DFT results

Calculations on free carriers (electrons) in IrSb₂ (P2₁/c) with HSE06 with spin–orbit coupling yield a maximum PF/τ at 300 K of 26 ×10¹⁰ W/(m K² s), a maximum PF/τ at 600 K of 57 ×10¹⁰ W/(m K² s) and a maximum PF/τ at 900 K of 80 ×10¹⁰ W/(m K² s).
With r²SCAN with spin–orbit coupling, we obtain for WCaSr₂O₆ (P2₁/c) a magnitude of the valence-band spin splitting of 0.00 meV, a valence-band spin-splitting coefficient α of 0.00 eV Å, a conduction band spin-splitting energy of 0.00 meV and a conduction band spin splitting parameter αc of 0.00 eV Å.
With r²SCAN+rVV10 shifted to the HSE06 gap, we obtain for ThHTeI (R3m) a refractive index for 589 nm light polarised normal to the c axis of 2.93 and a nc(589 nm) of 2.82.
With r2SCAN, we obtain for TiUK₂N₄ (P2/m) an E above hull of 28 meV atom⁻¹, a cohesive energy (E_coh) of 5.00 eV per atom, a ρ_calc of 5.86 g/cm^3 and a formation energy with SOC of -1.156 eV per atom.
With r²SCAN+U, we obtain for CuV5O12 (C2) a bulk modulus K of 72 GPa.
With r²SCAN+rVV10, we obtain for PtNa₂Br₅ (Cmcm) a number of 5d electrons per platinum atom in filled states of 8.5, a DOS-weighted average of E − EF over occupied Pt 5d states of -3.37 eV, a number of 4p electrons per bromine atom in filled states of 5.4 and a DOS-weighted average of E − EF over occupied Br 4p states of -2.86 eV.
With HISS, we obtain for Sn₃ZrS₇Se (Pm) a calculated minimum direct band gap of 1.989 eV.
With r²SCAN with HSE06 band edges, we obtain for the point defect S_Ge in Mg₂GeS₄ (Pnma) an E(0/2+) - E_VBM of 1.37 eV, an E_CBM - E(0/2+) of 2.12 eV, an E(-/0) - E_VBM of 2.29 eV, an E_CBM - E(-/0) of 1.21 eV, an E(2-/-) - E_VBM of 2.56 eV and an E_CBM - E(2-/-) of 0.93 eV.
With r²SCAN+U+rVV10, we obtain for C6H13Cl2Fe2NO11 (Cc) an elastic constant C11 of 23.0 GPa, an elastic constant C12 of 13.0 GPa, an elastic constant C13 of 13.0 GPa, an elastic constant C22 of 28.4 GPa, an elastic constant C23 of 23.5 GPa and an elastic constant C33 of 37.5 GPa.
Calculations on N on Se's site in Cu2HgSnTe2Se2 (C2) (in the growth that favours it most) with r²SCAN+rVV10 with HSE06 band edges yield a formation energy in the 0 charge state with the Fermi level at the valence band maximum of 3.09 eV and a formation energy in the -1 charge state with the Fermi level at the valence band maximum of 3.13 eV.
With r2SCAN, we obtain for ScY (C2/m) a magnetic moment of 0.00 Bohr magnetons per atom.
With PBEsol, with the gap widened to HSE06's, we obtain for ZnSrO₂ (Pnma) an electronic dielectric constant with a scissor shift to the HSE06 band gap of 3.7 and an ε_static (Eg widened to the HSE06 value) of 14.0.
Calculations on Mg4HgSTe4 (R3m) with HSE06 yield a calculated energy gap of 1.47 eV.
Calculations on boron interstitial migration in zincblende ZnSe (F4̄3m) (+3 charge state) with r2SCAN yield a barrier to long-range migration in three dimensions of 1.06 eV.
Calculations on NiCo₄ (Immm) with PBEsol yield a minimum optical phonon frequency ω_min at the Γ point (imaginary modes negative) of 122.7 cm^-1.
With r2SCAN, we obtain for Zr3Ru4In (R-3m) a C_abs/V of a small sphere in water (400–700 nm) of 8.4 μm²/μm³ and a C_abs/V of a small sphere in water (700–1350 nm) of 4.2 μm²/μm³.